Computed values

r2SCAN+rVV10 predicts that C₇H₁₀FN₃O₃S (P1̄, no. 2) has a hole effective mass m_h* at 17° from the b* axis of 1.3 m_e and a hole effective mass m_h* at 8° from [100] of 2.6 m_e.

r2SCAN+rVV10 gives Fr₂US₄ (I4/mmm, no. 139) an in-plane (ab) hole effective mass of 1.1 m_e and a m_h* along c of 10 m_e.

r2SCAN+rVV10 predicts that Hg₂AsCl₂ (C2/m, no. 12) has a m_h* along c of 0.99 m_e, an effective hole mass parallel to b of 1.1 m_e and an effective mass of holes normal to the (100) plane of 4.1 m_e.

r2SCAN+U predicts that double perovskite Sr₂YMoO₆ has an effective hole mass along a direction tilted 7° from the normal to the a–b plane of 2.2 m_e, an effective hole mass parallel to b of 3.5 m_e and a hole effective mass m_h* at 7° from [100] of 13 m_e.

r2SCAN meta-GGA predicts that Rb₄ZnH₆ (Cm, no. 8) has a m* of holes at 4° from the c-axis of 2.8 m_e, an effective hole mass parallel to b of 4.7 m_e and a hole mass 4° off the bc-plane normal of 7.1 m_e.

r2SCAN+U predicts that Sr₁₂Zn₂Co₆O₂₅ (C2/m, no. 12) has an effective mass of holes in the a direction of 0.76 m_e, an effective hole mass parallel to b of 0.76 m_e and a hole effective mass perpendicular to the ab plane of 35 m_e.

r2SCAN+U predicts that SnVF₄ (C2/c, no. 15) has an effective hole mass along a direction tilted 10° from the normal to the a–b plane of 9.7 m_e and a hole effective mass m_h* at 10° from [100] of 44 m_e.

r2SCAN meta-GGA predicts that NaBa₃Sm₃Si₆O₂₀ (Ama2, no. 40) has a m_h* along c of 5.4 m_e.

r2SCAN+rVV10 predicts that RbMg2Cl5 (Cmcm) has a m_h* along c of 0.57 m_e and an effective mass of holes in the a direction of 27 m_e.

r2SCAN meta-GGA gives RbPd(SO₄)₂ (C2/m, no. 12) an effective hole mass parallel to b of 3.9 m_e and an effective mass of holes in the a direction of 12 m_e.

r2SCAN+rVV10 gives NpZrS₄ (C2/m, no. 12) a m* of holes at 7° from the c-axis of 2.4 m_e, an effective hole mass parallel to b of 6.2 m_e and a hole mass 7° off the bc-plane normal of 10 m_e.

r2SCAN meta-GGA predicts that SbBO₄ (I4₁/amd, no. 141) has an in-plane (ab) hole effective mass of 1.6 m_e and a m_h* along c of 3.6 m_e.

HSE06 hybrid DFT gives TiMn₂P₁₂ (C2/c, no. 15) a m_h of 3.6 m_e, an effective mass of holes m_h along the lowest-mass direction of 2.9 m_e, a maximum hole effective mass over all directions of 6.6 m_e, a hole density-of-states effective mass of 2.5 m_e and a N_v at 300 K of 1e+20 cm⁻³.

r2SCAN+rVV10 gives C₁₀H₁₀N₂O₆ (P2₁/c, no. 14) a m_h* along c of 1.8 m_e and an effective hole mass parallel to b of 4.5 m_e.

r2SCAN+rVV10 predicts that Pb(BF₄)Br (C2/m, no. 12) has a m_h* along c of 0.54 m_e.

r2SCAN+rVV10 predicts that KNaLa₂Br₈ (P2/m, no. 10) has an effective hole mass along a direction tilted 20° from the normal to the a–b plane of 7.7 m_e, a hole effective mass m_h* at 20° from [100] of 18 m_e and an effective hole mass parallel to b of 19 m_e.

r2SCAN meta-GGA gives Y2O2(O2) (C2/m) an effective hole mass parallel to b of 1.5 m_e, a hole effective mass m_h* at 3° from [100] of 1.7 m_e and an effective hole mass along a direction tilted 3° from the normal to the a–b plane of 7.3 m_e.

r2SCAN+U+rVV10 gives Tl2MnBr4Cl2 (I4/mmm) an in-plane (ab) hole effective mass of 0.69 m_e.

r2SCAN+rVV10 predicts that GaSnBrCl₂ (P2₁/m, no. 11) has a m_h* at 6° from [101̄] of 2.0 m_e, a m_h* at 19° from [101] of 3.9 m_e and an effective hole mass parallel to b of 4.4 m_e.

r2SCAN+rVV10 predicts that C2H5LiS (P21/c) has an effective mass of holes in the a direction of 2.3 m_e and an effective hole mass parallel to b of 3.6 m_e.

r2SCAN meta-GGA predicts that ZnSiO₃ (Ibam, no. 72) has an effective mass of holes in the a direction of 8.2 m_e, a m_h* along c of 8.2 m_e and an effective hole mass parallel to b of 16 m_e.

r2SCAN meta-GGA gives CuPuSnS3 (P21/m) an effective mass of holes in the a direction of 2.2 m_e, an effective hole mass parallel to b of 4.5 m_e and a hole effective mass perpendicular to the ab plane of 10 m_e.

r2SCAN meta-GGA predicts that YTaO₂(TeO₃)₂ (Cmce, no. 64) has an effective hole mass parallel to b of 1.2 m_e and an effective mass of holes in the a direction of 1.6 m_e.

r2SCAN+U predicts that Ba2YFe3O8 (P4/mmm) has an in-plane (ab) hole effective mass of 0.46 m_e.

r2SCAN+U predicts that SrMnF₅ (C2/c, no. 15) has a m_h* along c of 1.5 m_e and an effective hole mass parallel to b of 7.8 m_e.

r2SCAN meta-GGA predicts that SrCaS6 (C2) has a m_h* at 13° from [101̄] of 0.63 m_e, an effective hole mass parallel to b of 0.92 m_e and a m_h* at 5° from [101] of 0.95 m_e.

r2SCAN+U gives InMoO₄ (Cmmm, no. 65) a m_h* along c of 0.68 m_e, an effective hole mass parallel to b of 2.1 m_e and an effective mass of holes in the a direction of 3.9 m_e.

r2SCAN+rVV10 gives K₄CdBr₆ (R3̄c, no. 167) an in-plane (ab) hole effective mass of 3.9 m_e and a m_h* along c of 6.6 m_e.

r2SCAN+rVV10 predicts that NaTlIn₂I₄ (P2/m, no. 10) has an effective hole mass parallel to b of 0.25 m_e, a m* of holes at 13° from the c-axis of 0.30 m_e and a hole mass 13° off the bc-plane normal of 0.35 m_e.

r2SCAN meta-GGA predicts that perovskite LaErO₃ has a m_h* along c of 2.2 m_e, an effective mass of holes in the a direction of 3.0 m_e and an effective hole mass parallel to b of 3.6 m_e.

r2SCAN+rVV10 gives PdUCl₆ (C2/m, no. 12) a m* of holes at 4° from the c-axis of 4.0 m_e, a hole mass 4° off the bc-plane normal of 6.7 m_e and an effective hole mass parallel to b of 30 m_e.

r2SCAN meta-GGA predicts that RbLa(SO₄)₂ (P2/c, no. 13) has an effective hole mass parallel to b of 13 m_e and a m_h* along c of 14 m_e.